First-principles data

DFT-r2SCAN predicts that BaCaSc₂F₁₀ (space group I4/mmm) has a Cv(50 K) of 46 J/(mol K), a Cv(100 K) of 134 J/(mol K), a Cv(200 K) of 251 J/(mol K), a Cv(298 K) of 297 J/(mol K), a Cv(600 K) of 335 J/(mol K) and a Cv(1000 K) of 344 J/(mol K).
DFT-r2SCAN predicts that monoclinic gadolinium niobate (GdNbO4) has a Cv(50 K) of 18.6 J/(mol K), a Cv(100 K) of 50.4 J/(mol K), a Cv(200 K) of 92.4 J/(mol K), a Cv(298 K) of 114.6 J/(mol K), a Cv(600 K) of 138.6 J/(mol K) and a Cv(1000 K) of 145.2 J/(mol K).
DFT-r2SCAN predicts that SrCaCu₂F₈ (space group I4̄) has a Cv(50 K) of 60 J/(mol K), a Cv(100 K) of 139 J/(mol K), a Cv(200 K) of 227 J/(mol K), a Cv(298 K) of 260 J/(mol K), a Cv(600 K) of 288 J/(mol K) and a Cv(1000 K) of 295 J/(mol K).
r2SCAN+U predicts that MgCoGe₂O₆ (space group P1̄) has a Cv(50 K) of 18 J/(mol K), a Cv(100 K) of 66 J/(mol K), a Cv(200 K) of 140 J/(mol K), a Cv(298 K) of 181 J/(mol K), a Cv(600 K) of 227 J/(mol K) and a Cv(1000 K) of 241 J/(mol K).
DFT-r2SCAN gives Sr₂MgRhO₆ (space group I4/m) a Cv(50 K) of 37 J/(mol K), a Cv(100 K) of 91 J/(mol K), a Cv(200 K) of 163 J/(mol K), a Cv(298 K) of 199 J/(mol K), a Cv(600 K) of 234 J/(mol K) and a Cv(1000 K) of 244 J/(mol K).
DFT-r2SCAN gives RhSnSbO₆ (space group P4₂nm) a Cv(50 K) of 16.2 J/(mol K), a Cv(100 K) of 58.5 J/(mol K), a Cv(200 K) of 123.3 J/(mol K), a Cv(298 K) of 161.1 J/(mol K), a Cv(600 K) of 204.3 J/(mol K) and a Cv(1000 K) of 216.9 J/(mol K).
DFT-r2SCAN gives Na2CeCdO4 (space group P2/m) a Cv(50 K) of 34.4 J/(mol K), a Cv(100 K) of 89.6 J/(mol K), a Cv(200 K) of 151.2 J/(mol K), a Cv(298 K) of 173.6 J/(mol K), a Cv(600 K) of 192.8 J/(mol K) and a Cv(1000 K) of 196.8 J/(mol K).
DFT-r2SCAN predicts that SrAuIn (space group Pnma) has a Cv(50 K) of 44.4 J/(mol K), a Cv(100 K) of 64.5 J/(mol K), a Cv(200 K) of 72.0 J/(mol K), a Cv(298 K) of 73.5 J/(mol K), a Cv(600 K) of 74.4 J/(mol K) and a Cv(1000 K) of 74.7 J/(mol K).